- C6H18Cl2N18O4Zn (space group #143): r²SCAN+rVV10 conduction-band effective mass 7.20 m_e
- ordered GaAs0.75Sb0.25 (space group #25), neutral V_{Ga} (next to 4 As), 32-atom simulation cell: r²SCAN+D4 (remark: doubtful: the moment doesn't fit the electron count, so bands are partly filled on this k-mesh) net magnetic moment of the simulation cell (spin only) 1.652 μB, max. atomic spin moment ms 0.238 μB
- Rb2ZnCrS4 (space group #70): r²SCAN+rVV10 shifted to the HSE06 gap calculated onset–gap separation (E_onset − E_gap) 0.02 eV, direct absorption onset at α = 10 μm⁻¹ 2.46 eV, absorption coefficient at 589 nm from direct transitions 0.00 per μm, ideal solar cell efficiency η (thickness L = 0.5 μm, direct absorption) 14.7 %
- zinc-blende GaN (space group #216), N_{Ga}, in the growth limit that most favours this defect: r²SCAN with HSE06 band edges formation energy (charge +1, Fermi level at VBM) 7.45 eV, formation energy (charge 0, Fermi level at VBM) 8.94 eV, formation energy (charge -1, Fermi level at VBM) 11.37 eV, formation energy (charge -2, Fermi level at VBM) 15.17 eV